Within r²SCAN, FrK2Sc(PO4)2 in P-3m1, no. 164 is found to have an effective mass of electrons of 1.70 m_e.
Within r2SCAN+rVV10, ordered Cs0.5K0.5I0.5Br0.5 in R3m, no. 160 is found to have an effective mass of electrons of 0.38 m_e.
Sr2Bi2O7 in C2/m, no. 12 (using the Sr2V2O7 cell parameters) was studied in GGA-PBEsol, where its effective mass of electrons equals 0.31 m_e.
Within GGA-PBEsol, ScGaAlN3 in P3m1, no. 156 is found to have an effective mass of electrons of 0.46 m_e.
Cs2Sb3O(PO4)3 in P-1 was studied in r²SCAN, where its effective mass of electrons equals 3.30 m_e.
Li2LuBiTe4 in P2/m, no. 10 was studied in HSE (remark: doubtful), where its effective mass of electrons equals 0.24 m_e.
Within r²SCAN, C6H4BBrO2 in C2/c, no. 15 (biaxially strained by -2.25% in the (001) plane) is found to have an effective mass of electrons of 1.58 m_e.
Within r2SCAN+rVV10, K2AgPS4 in P-1, no. 2 is found to have an effective mass of electrons of 1.20 m_e.
Within r2SCAN+rVV10, C12H13Cl3O in P21 is found to have an effective mass of electrons of 4.70 m_e.
Within r²SCAN, Cs2HfO3 in Cmcm, no. 63 is found to have an effective mass of electrons of 0.86 m_e.
Within r²SCAN, Ra2SrTi3O9 in Cmm2, no. 35 is found to have an effective mass of electrons of 0.75 m_e.
Within mBEEF, HgPb3Se3Te in R3m, no. 160 is found to have an effective mass of electrons of 0.17 m_e.
Within r2SCAN+rVV10, Cs4V2O3S4 in Pnma is found to have an effective mass of electrons of 7.90 m_e.
Within r2SCAN+rVV10, CsGeBrF2 in P2_1/m, no. 11 is found to have an effective mass of electrons of 0.86 m_e.
K3FeO2 in P41212 was studied in r²SCAN, where its effective mass of electrons equals 1.70 m_e.
C5H5N3Te in P-1, no. 2 was studied in r2SCAN+rVV10, where its effective mass of electrons equals 1.24 m_e.
Within r²SCAN, ErTmO2(CN2) in P3m1, no. 156 is found to have an effective mass of electrons of 0.69 m_e.
Within HISS+SOC, Zn2SnTeSe3 in Cm, no. 8 is found to have an effective mass of electrons of 0.17 m_e.
ZrH2Te in R3m, no. 160 was studied in r²SCAN, where its effective mass of electrons equals 0.35 m_e.
Within r2SCAN+rVV10, Cs2KAuO2 in P42/mnm is found to have an effective mass of electrons of 0.61 m_e.
Within GGA-PBEsol, Cs2NaScCl6 double perovskite in Fm-3m (+1% biaxial strain in the (001) plane) (remark: doubtful: the result may have an error that comes from the set-up or the analysis) is found to have an effective mass of electrons of 2.76 m_e.
LaZn3As3 in P6_3/m, no. 176 was studied in r2SCAN+rVV10, where its effective mass of electrons equals 0.59 m_e.
ordered BaMg2Se2.5S0.5 in C2, no. 5 was studied in GGA-PBEsol, where its effective mass of electrons equals 0.40 m_e.
TlScSnF6 in P3, no. 143 was studied in r²SCAN, where its effective mass of electrons equals 1.20 m_e.
Within r²SCAN, Na4BeP2 in R-3m, no. 166 is found to have an effective mass of electrons of 0.27 m_e.
VO2 in C2/c was studied in r2SCAN+U, where its effective mass of electrons equals 1.70 m_e.
Within r²SCAN, Li3Cr2TiS6 in C2/m, no. 12 is found to have an effective mass of electrons of 1.70 m_e.
spinel Li2NiMn3O8 was studied in r2SCAN+U, where its effective mass of electrons equals 1.40 m_e.
MgBeZn2O4 in I-42m, no. 121 was studied in GGA-PBEsol, where its effective mass of electrons equals 0.29 m_e.
CsTcO4 (cesium pertechnetate) in Pnma, no. 62 was studied in r²SCAN, where its effective mass of electrons equals 6.00 m_e.
Within WC, Ga3Al3Sb4As2 in P3m1, no. 156 (remark: doubtful: the gap is so narrow that the bands may be inverted) is found to have an effective mass of electrons of 0.06 m_e.
C2H6BiN9OS in P-1, no. 2 was studied in r2SCAN+rVV10, where its effective mass of electrons equals 1.80 m_e.